crystal & space group & functional & B0 [GPa] & experimental value \\
\hline
CaLa3Au4 & I4/mmm & r²SCAN & 68 & - \\
cubic SrTiO3 & Pm-3m & PBE0 & 195 & bulk modulus = 179 GPa \\